{"compound": "Ta3W", "space_group": "P2/m", "method": "r2SCAN", "volume of the unit cell [Å³]": 69.60, "number of formula units Z": 1}
{"compound": "Ta2NbW5", "space_group": "Pmm2", "method": "PBEsol", "cell volume V [Å³]": 132.9, "number of formula units Z": 1, "volume per atom [Å³]": 16.61}
{"compound": "Ag₂BeGeS₄", "space_group": "I4̄", "method": "HSE06", "unit cell volume (16 atoms) [Å³]": 317.6}
{"compound": "Sr₄Te₃S", "space_group": "Pm3̄m", "method": "r2SCAN", "unit-cell volume (8 atoms) [Å³]": 283.2}
{"compound": "GeZrF₆", "space_group": "Cmme", "method": "r2SCAN", "volume of the conventional unit cell (32 atoms) [Å³]": 433.6}
{"compound": "BaSr3O4", "space_group": "Pm-3m", "method": "r2SCAN", "unit cell volume [Å³]": 146.5, "number of atoms in the cell": 8, "volume per atom [Å³]": 18.31}
{"compound": "Mn₃Ga", "space_group": "Pm3̄m", "method": "SevenNet-0 (machine-learned potential)", "unit cell volume (Z = 1) [Å³]": 50.08}
{"compound": "GeP₃ (germanium triphosphide)", "space_group": "R3̄m", "method": "WC", "cell volume (hexagonal axes, 24 atoms) [Å³]": 419.4}
{"compound": "Zr₃GeO₇", "space_group": "R3m", "method": "r2SCAN", "unit-cell volume (hexagonal axes) [Å³]": 384.8, "number of atoms in the cell": 33}
{"compound": "SrZn2", "space_group": "Cmmm", "method": "SevenNet-0 (machine-learned potential)", "remark": "doubtful: the cell's symmetry or starting geometry may have kept it from a lower structure", "unit-cell volume [Å³]": 155.5, "number of formula units Z": 2, "volume per atom [Å³]": 25.92}
{"compound": "Al₂GaN₃", "space_group": "P3m1", "method": "PBEsol", "volume of the conventional unit cell [Å³]": 129.3, "number of formula units Z": 2, "volume per atom [Å³]": 10.77}
{"compound": "BaRh3Ge2", "space_group": "P6/mmm", "method": "MS-B86bl", "cell volume [Å³]": 109.2, "number of formula units Z": 1}
{"compound": "TaNbO₄", "space_group": "Cmmm", "method": "MACE-MPA-0 (machine-learned potential)", "volume of the unit cell [Å³]": 145.6, "number of formula units Z": 2}
{"compound": "Cd₄Hg₂Se₂Te₃S", "space_group": "C2", "method": "r²SCAN+D3(BJ)", "cell volume V (Z = 2) [Å³]": 742.0, "volume per atom [Å³]": 30.92}
{"compound": "ScTiIr₂", "space_group": "P4/mmm", "method": "PBEsol", "conventional cell volume [Å³]": 61.94, "number of formula units Z": 1}
{"compound": "Sr₂CoIrIn₄", "space_group": "Amm2", "method": "PBEsol", "conventional cell volume (Z = 2) [Å³]": 368.1}